Simulation summary

| crystal | space group | case | theory | remark | result | experimental value |
|---|---|---|---|---|---|---|
| BaLa2CuO5 | I4cm, no. 108 | - | r2SCAN + spin-orbit coupling | - | orbital moments (spins along c, Cu) 0.051 μB; orbital moments (spins along a, Cu) 0.062 μB | - |
| NaLiHfBr6 | P-31c | - | r2SCAN+rVV10 shifted to the HSE06 gap | - | refractive index at long wavelengths 1.92; electronic permittivity 3.67; refractive index at 589 nm 1.97; birefringence at long wavelengths 0.003; birefringence at 589 nm 0.001; Abbe number 22 | - |
| Y2Pt4ZnAl3 | P-4m2, no. 115 | - | r2SCAN | - | mean Bader charge (Y) 1.83 e; mean Bader charge (Pt) -2.37 e; mean Bader charge (Zn) 0.23 e; mean Bader charge (Al) 1.86 e | - |
| BiSbTe2S | P2/m, no. 10 | - | r2SCAN+D3(BJ) | - | volume 30.9 Å³/atom | - |
| MoTaSe4 | P-6m2, no. 187 | on the lattice of MoVSe4 | r2SCAN+D3(BJ) | - | lowest optical phonon at the zone centre (negative if imaginary) 24.41 cm⁻¹ | - |
| a-SiO2/largely crystalline HfO2 with a dipole layer of mixed oxide, 75% Li plus 25% Pr | - | - | r2SCAN with HSE06's opening | a learned potential made the glass; 4f levels left out | calculated slab gap 4.968 eV | - |
| CuMg2GaS4 | I-42m, no. 121 | Mg on the Cu site, in the growth that favours it most | r2SCAN with HSE06 band edges | - | formation energy with Fermi level at valence band top (charge +1) -1.31 eV; formation energy with Fermi level at valence band top (charge -1) 4.24 eV | - |
| CuGe | P63/mmc, no. 194 | - | r2SCAN | - | superconducting gap 0.28 meV; gap spread 81 %; London penetration depth 29 nm; coherence length 550 nm; Sommerfeld coefficient with phonon enhancement 2.4 mJ/(K² mol of formula units); states of both spins at Fermi level 0.32 per eV per atom | - |
| Ca2MgS3 | P-3m1, no. 164 | - | r2SCAN | - | formation energy -2.17 eV/atom | - |
| Sc2Mg3Ag3 | R3m, no. 160 | - | r2SCAN | - | permittivity at 633 nm (ε1) -4.4; permittivity at 633 nm (ε2) 11 | - |
| KFePb2O6 | R3, no. 146 | - | optPBE-vdW | not the ground state | calculated band gap 0.00 eV | - |
| Ti3WNi2 | P4/mmm, no. 123 | - | r2SCAN | - | interband ε2 (3 eV) 18; interband ε2 (5 eV) 11 | - |
| Mg5Zn3 | C2/m, no. 12 | - | r2SCAN | - | unscreened plasma energy of free electrons 6.36 eV; least unscreened plasma energy over polarisations 6.00 eV; lowest plasmon 11.64 eV; plasmonic quality −ε1/ε2 at 633 nm 2.4; sunlight absorbed by an opaque piece 12 %; daylight through a 10 nm film 19 % | - |
| FeOF | I41/a, no. 88 | - | HSE06 | - | sizes of the largest moments within atomic spheres (Fe) 3.88 μB; sizes of the largest moments within atomic spheres (O) 0.11 μB | FeOF (tetragonal, P42/mnm): ordered moment = 4.8 μB (for Fe, neutron diffraction) |
| YAgSn2Se4 | P2/m | holes | r2SCAN + spin-orbit coupling | The undoped crystal's own electrons and holes change the coefficient by 10 μV/K or more up to 10¹⁸ per cm³ at 600 K and up to 10¹⁹ at 900 K, and the second set's often at heavier doping and lower temperature too. Those values hang on the gap, and on giving electrons and holes the same relaxation time. r2SCAN usually makes a gap too narrow. HSE06 gives these bands a gap of 0.90 eV | Seebeck coefficient at 900 K (doping 1e+18 per cm³) 164 μV/K; Seebeck coefficient at 900 K (doping 1e+19 per cm³) 408 μV/K; Seebeck coefficient at 900 K (doping 1e+20 per cm³) 288 μV/K; Seebeck coefficient at 900 K (doping 1e+21 per cm³) 109 μV/K | - |
| Ru2N | R-3m, no. 166 | at 8 GPa | r2SCAN | - | volume 10.7 Å³/atom | - |
| TiAg3 | P63/mmc | +2% biaxial strain in the (0001) plane, other dimensions held | HSE06 | - | density of states within about 0.2 eV of the Fermi level 0.436 states/eV per atom; spin polarisation near the Fermi level 13.73 %; largest spin moment on one atom 1.603 μB | - |
| MgMoRu2 | P4/mmm, no. 123 | - | r2SCAN | - | electrons per atom (filled shells, Mo 4d) 5.0; band centre from the Fermi level (filled shells, Mo 4d) -3.73 eV; electrons per atom (filled shells, Ru 4d) 7.5; band centre from the Fermi level (filled shells, Ru 4d) -2.81 eV | - |
| ZrCl3 | P63/mcm | - | r2SCAN+rVV10 | - | unscreened plasma energy of free electrons 2.79 eV; least unscreened plasma energy over polarisations 0.14 eV; lowest plasmon 2.42 eV; interband onset 0.38 eV; width of clear window above plasmon 2.51 eV; sunlight absorbed by an opaque piece 69 % | - |
| BaLa5Bi6 | C2/m | - | r2SCAN+rVV10 | - | mean Bader charge (Ba) 1.25 e; mean Bader charge (La) 1.55 e; mean Bader charge (Bi) -1.50 e | - |
| Al2VS4 | C2/m, no. 12 | - | r2SCAN | - | field gradient Vzz (Al) -0.56 ×10²¹ V/m²; field gradient's asymmetry (Al) 0.42; quadrupole coupling size (Al) 2.00 MHz; highest NQR line (Al) 0.582 MHz; field gradient Vzz (V) -1.27 ×10²¹ V/m²; field gradient's asymmetry (V) 0.68 | - |
| Y2Au2Pb | P42/mnm, no. 136 | - | HSE06 | - | calculated band gap 0.00 eV | - |
| Co3FeS4 | P-43m | - | r2SCAN | - | plasma frequency 1.96 eV; rms Fermi velocity 2.72 ×10⁵ m/s; resistivity times mean free path 36.5 ×10⁻¹⁶ Ω m²; spin polarisation of current -100 % | - |
| CoSc6Se5 | C2/m, no. 12 | - | r2SCAN | - | log moment slope with log volume 1.61; hydrostatic bulk modulus 73.7 GPa | - |